Calculated properties

crystal & symmetry & functional & remark & result \\
\hline
BaTh2TeSe4 & Pmc21 & r2SCAN+rVV10 & - & magnetic moment per formula unit 0.00 μB \\
Mn$_{2}$GaB$_{2}$ & #65 & r²SCAN & - & net moment 0.00 μB/formula unit \\
Be$_{2}$PbSiAs$_{4}$ & #82 & r²SCAN & - & total spin moment per formula unit 0.00 μB \\
Pb2Y4N3 & R-3m & r²SCAN & - & total magnetic moment 0.00 μB/formula unit \\
Ba$_{2}$CdTaO$_{6}$ & #225 & r²SCAN & - & magnetic moment 0.00 μB per formula unit \\
UCo$_{2}$Ge$_{2}$ & #123 & r2SCAN+SOC & doubtful & magnetic moment 0.12 μB/formula unit \\
LiBaSr$_{2}$Sc$_{2}$GaAs$_{2}$O$_{5}$ & #119 & r²SCAN & - & total magnetic moment 0.00 μB/formula unit \\
Zn$_{2}$GeO$_{3}$ & #19 & r²SCAN & - & magnetic moment per formula unit 0.00 μB \\
NaTi$_{2}$VO$_{6}$ & #12 & r2SCAN+U & - & magnetic moment 0.00 μB per formula unit \\
Mo4CoGaS8 & F-43m & r²SCAN & another spin order may be lower & net magnetic moment 2.00 μB/formula unit \\
Ni9Ga2Ge & P-3m1 & GGA-PBEsol & another spin order may be lower & total spin moment 1.76 μB per formula unit \\
LiGeBO$_{4}$ & #82 & r²SCAN & - & total magnetic moment 0.00 μB per formula unit \\
hexagonal FeGe & P6/mmm & optB86b-vdW & in its own antiferromagnetic order & net magnetic moment 0.00 μB/formula unit \\
RuPd$_{7}$Pt$_{4}$ & #164 & r²SCAN & - & total spin moment 2.15 μB per formula unit \\
AgZn$_{2}$F$_{5}$ & #63 & r2SCAN+rVV10 & - & total spin moment per formula unit 0.00 μB \\
BiVSe$_{4}$ & #10 & PBE+D3(BJ) & - & magnetic moment 0.41 μB/formula unit \\